Computed values

## Na3ScThO5 [Cm]
DFT-r2SCAN results
crystallographic density D<sub>x</sub>: 5.29 g/cm^3
energy relative to competing phases: 79 meV atom⁻¹
atomization energy per atom: 5.60 eV/atom

## rhombohedral Be<sub>2</sub>Ba<sub>7</sub>O<sub>6</sub>Te<sub>3</sub> [R-3m]
DFT-r2SCAN results
crystallographic density D<sub>x</sub>: 4.83 g/cm^3
energy relative to competing phases: 41 meV atom⁻¹
atomization energy per atom: 5.13 eV/atom

## tetragonal Al<sub>2</sub>Ca<sub>3</sub>O<sub>6</sub> [I4/mmm]
DFT-r2SCAN results
crystallographic density D<sub>x</sub>: 3.56 g/cm^3
energy relative to competing phases: 41 meV atom⁻¹
atomization energy per atom: 6.02 eV/atom
lab value: Al2Ca3O6 (Pa-3): density 3.04 g/cm³ (293 K)

## tetragonal LuOBr [P4/nmm]
vdW-DF3-opt2 results
crystallographic density D<sub>x</sub>: 7.69 g/cm^3
energy relative to competing phases: 20 meV atom⁻¹

## tetragonal Al<sub>2</sub>SrS<sub>4</sub> [P4/nbm]
DFT-r2SCAN results
crystallographic density D<sub>x</sub>: 2.71 g/cm^3
energy relative to competing phases: 15 meV atom⁻¹
atomization energy per atom: 4.66 eV/atom

## orthorhombic Mn<sub>3</sub>Se<sub>2</sub>S [Cmcm]
r²SCAN+rVV10 results
crystallographic density D<sub>x</sub>: 5.29 g/cm^3
energy relative to competing phases: 7 meV atom⁻¹
atomization energy per atom: 4.13 eV/atom

## orthorhombic NaRb<sub>3</sub>Cs<sub>2</sub>Se<sub>3</sub> [Amm2]
r²SCAN+rVV10 results
crystallographic density D<sub>x</sub>: 3.92 g/cm^3
energy relative to competing phases: 47 meV atom⁻¹
atomization energy per atom: 2.74 eV/atom

## tetragonal Ga<sub>5</sub>PdHf [P4/mmm]
DFT-r2SCAN results
crystallographic density D<sub>x</sub>: 8.77 g/cm^3
atomization energy per atom: 3.90 eV/atom
DOS at the Fermi level: 0.30 per eV per atom

## hexagonal Nb<sub>2</sub>TiGeC<sub>2</sub> [P6<sub>3</sub>/mmc]
DFT-r2SCAN results
crystallographic density D<sub>x</sub>: 7.10 g/cm^3
energy relative to competing phases: 16 meV atom⁻¹
atomization energy per atom: 6.83 eV/atom
DOS at the Fermi level: 0.41 per eV per atom

## Sn2SbSe2I3 [Cmcm]
r²SCAN+rVV10 results
crystallographic density D<sub>x</sub>: 5.84 g/cm^3
atomization energy per atom: 2.79 eV/atom

## orthorhombic Sr<sub>3</sub>O<sub>5</sub> [Imm2]
DFT-r2SCAN results
crystallographic density D<sub>x</sub>: 4.70 g/cm^3

## monoclinic MnNi<sub>2</sub>LiO<sub>6</sub> [C2]
r²SCAN+U results
crystallographic density D<sub>x</sub>: 4.48 g/cm^3

## LiBiO3 [R3c]
DFT-PBEsol results
crystallographic density D<sub>x</sub>: 7.532 g/cm^3
mean nearest-neighbor separation: 2.027 angstrom
a: 5.323 angstrom
unit-cell edge length c: 14.23 angstrom
⟨d⟩ from the Bi site to its 6 NNs: 2.126 angstrom

## YPtP [P-6m2]
DFT-r2SCAN results
crystallographic density D<sub>x</sub>: 9.16 g/cm^3
atomization energy per atom: 5.91 eV/atom
DOS at the Fermi level: 0.356 per eV per atom

## Rb4VO3Br2 [Cmcm]
r²SCAN+U results
crystallographic density D<sub>x</sub>: 3.34 g/cm^3
energy relative to competing phases: 114 meV atom⁻¹

## NiAs-type CoAs
DFT-PBEsol results
crystallographic density D<sub>x</sub>: 8.404 g/cm^3
mean nearest-neighbor separation: 2.376 angstrom
a: 3.513 angstrom
unit-cell edge length c: 4.949 angstrom
⟨d⟩ from the Co site to its 8 NNs: 2.401 angstrom
lab value: CoAs (orthorhombic, Pnma): density 8.22 g/cm³ (298 K)